Task: estimate the DFT (r2SCAN) result for monoclinic B₄C [Cm].
Answer: volume of the unit cell 216.6 Å³ and number of formula units Z 6

Task: estimate the SevenNet-l3i5+D3(BJ) (machine-learned potential) result for rutile TiO2 [P42/mnm].
Answer: cell volume 63.09 Å³, number of atoms in the cell 6 and volume per atom 10.51 Å³

Q: What does DFT (r2SCAN) give for tetragonal FeCrRe₈Si₆ [I4̄2m]?
A: The cell volume V (Z = 2) is 421.4 Å³.

Q: What does DFT (r2SCAN) give for tetragonal Hf₃Sc₂Mg₃O₃N₅ [P4/mmm]?
A: The unit cell volume (16 atoms) is 173.8 Å³.

Task: estimate the SevenNet-l3i5 (machine-learned potential) result for monoclinic AuAgSr₂O₄ [C2/m].
Answer: cell volume (16 atoms) 261.1 Å³ and volume per atom 16.32 Å³

Q: What does DFT (r2SCAN) give for wurtzite InP?
A: The unit cell volume (4 atoms) is 102.9 Å³.

Q: What does r2SCAN+D3(BJ)-ATM give for α-PbO2-type GeO₂?
A: The unit cell volume (12 atoms) is 109.0 Å³.

Task: estimate the DFT (r2SCAN) result for hexagonal GaCoY [P6̄2m].
Answer: cell volume V (9 atoms) 156.0 Å³

Task: estimate the r2SCAN+rVV10 result for cubic Ir₂Ba₉ [Im3̄].
Answer: unit cell volume 3398 Å³ and number of atoms in the cell 66

Q: What does DFT (r2SCAN) give for tetragonal Cd₈Ge [I4/mmm]?
A: The cell volume (18 atoms) is 387.0 Å³.

Q: What does PET-OMAD-S (machine-learned potential) give for tetragonal CdCaF₄ [P4/mmm]?
A: The unit cell volume is 79.03 Å³ and the number of atoms in the cell is 6.

Task: estimate the r2SCAN+U result for orthorhombic FeAgLaBaO₅ [Pmmm].
Answer: volume of the unit cell 127.2 Å³, number of atoms in the cell 9 and volume per atom 14.13 Å³

Task: estimate the DFT-PBE result for cubic Rh₇Sc₄P₆ [Im3̄m].
Answer: volume of the conventional unit cell 505.2 Å³ and number of atoms in the cell 34

Task: estimate the DFT-PBEsol result for trigonal In₃NPAs [P3m1].
Answer: cell volume V (6 atoms) 136.5 Å³

Q: What does PET-OMAD-S (machine-learned potential) give for tetragonal La₂PN [P4/mmm]?
A: The unit cell volume (4 atoms) is 91.81 Å³.

Q: What does DFT-PBE give for monoclinic VTiGeSi₃ [C2]?
A: The unit-cell volume (Z = 2) is 167.2 Å³ and the volume per atom is 13.93 Å³.